Within DFT-r2SCAN, the (10-11) surface of NiAs-type TiSe (P63/mmc) (ending in half a plane of Ti over Se) is found to have a surface energy of 0.9 J/m^2. Within DFT-HSE06, AuNbTi (P4/nmm) is found to have a density of electronic states g(E) within roughly 0.2 eV on either side of the Fermi level of 0.685 states/eV per atom. Within phonons at Γ and the response to a field (r2SCAN), LaRbS4 (P4/nbm) (temperature: 900, bands: hse06, carriers: holes, doping: 19) is found to have an εs (AMSET input) of 9.1 and an effective polar-optical-phonon (POP) energy of 23 meV. Within DFT-r2SCAN, the (0 1 0) Pt5Ni surface (Cmmm) (2 Pt termination above NiPt) is found to have a scalar surface stress ½ Tr f (positive if tensile) of 3.2 N/m. the (1 0 0) silicon surface (Ia-3) (Si termination above Si) was studied in DFT-r2SCAN, where its WF equals 5.0 eV. Measurements on Si (phase not stated) find a work function of 4.9 eV ((100) face, atomically clean surface). CrLi2F6 (P2_1/c) was studied in r2SCAN+U, where its minimum Cr–F interatomic distance equals 1.81 angstrom and its minimum Li–F interatomic distance equals 1.95 angstrom. Within DFT-r2SCAN, RuAlBiO6 (P4_2nm) is found to have a 1D u_rms(Bi) at 0 K of 0.026 angstrom, a 1D u_rms(Al) at 0 K of 0.044 angstrom, a 1D u_rms(Ru) at 0 K of 0.028 angstrom and a 1D u_rms(O) at 0 K of 0.053 angstrom. Negative charge carriers (e⁻) in strontium tellurate (Pbcn) was studied in r2SCAN + SOC, where its S at carrier concentration 1e+18 cm⁻³ and T = 300 K equals -418 μV/K, its S at carrier concentration 1e+19 cm⁻³ and T = 300 K equals -227 μV/K and its S at carrier concentration 1e+20 cm⁻³ and T = 300 K equals -78 μV/K. Al2Co2Ti (I4/mmm) (at 4 gigapascals) was studied in DFT-HSE06 (remark: doubtful: it relaxed to a cell whose proportions differ from the given one's by over 8%), where its min. optical phonon freq. at Γ (imag. as negative) equals 174.0 cm-1. AlKF2Cl2 (P4/mmm) was studied in DFT-PBEsol (remark: without LO-TO splitting), where its highest optical phonon frequency at Γ equals 539 cm-1. Co8Ta (I4/mmm) was studied in r2SCAN+rVV10, where its density of electronic states g(E) within roughly 0.4 eV on either side of the Fermi level equals 0.943 states/eV per atom, its near-EF spin polarization equals -61.04 % and its maximum spin magnetic moment on a single atom equals 1.694 μB. Within r2SCAN+rVV10, BiIn2Y (P4/mmm) is found to have a lightness (L*) of 86, a CIE a* of 0.00, a b* of 3 and a CIELAB chroma C* of 3.